DFT results

InGaF4 (#9)
functional: r²SCAN
net magnetic moment: 0.00 μB/formula unit